Calculated properties

compound & space group & functional & net magnetic moment [μB/atom] \\
\hline
TiVO4 & C2221 & hybrid DFT (HSE06) & 0.17 \\
RbMnVO$_4$ & P6$_3$, No. 173 & r2SCAN+rVV10 & 0.00 \\
Ca$_4$P$_2$Se & Cmcm, No. 63 & DFT (r2SCAN) & 0.00 \\
NaLi$_2$CrF$_6$ & R$\bar{3}$, No. 148 & MS1 & 0.30 \\
YbNi$_4$Si & Cmmm, No. 65 & DFT (PBEsol) & 0.00 \\
Na15Pb4 & I-43d & DFT (r2SCAN) & 0.04 \\
MnPt$_5$Zn$_2$ & I4/mmm, No. 139 & DFT (r2SCAN) & 0.00 \\
Ti$_3$Nb$_4$V$_2$ & P$\bar{1}$, No. 2 & DFT (r2SCAN) & 0.00 \\